DFT results

O4ScW (P2/c); r2SCAN+U+rVV10; unit cell volume (12 atoms) 136.0 Å³; volume per atom 11.33 Å³
BrKO3 (R3m); LDA; unit cell volume (hexagonal axes, Z = 3) 227.5 Å³
CaAlBiO (P63mc); PBEsol; unit cell volume (8 atoms) 177.3 Å³
ilmenite-type CaO3Sn; CHGNet 0.3.0 (machine-learned potential); unit cell volume (hexagonal axes, 30 atoms) 416.1 Å³; volume per atom 13.87 Å³
AuHfPdPt (I-4m2); BEEF-vdW; unit cell volume 137.3 Å³; number of atoms in the cell 8
CaGe2Rh3 (P6/mmm); r2SCAN; unit cell volume (6 atoms) 102.2 Å³
AsFO4Te (P4/n); r2SCAN+D4; unit cell volume 201.7 Å³; number of formula units Z 2; volume per atom 14.41 Å³
C16 Zr2Ni (I4/mcm); MACE-MPA-0 (machine-learned potential); unit cell volume 224.5 Å³; number of formula units Z 4
BaLiO6RuSr (F-43m); MACE-MPA-0 (machine-learned potential); unit cell volume 522.2 Å³; number of atoms in the cell 40
Cu2MnS4Si (Pmn2_1); PBE; unit cell volume (16 atoms) 298.7 Å³
C6HfSi5 (P3m1); PBE; unit cell volume 136.3 Å³; number of atoms in the cell 12
Ca2P2PdZn (P-6m2); r2SCAN; unit cell volume (Z = 1) 120.6 Å³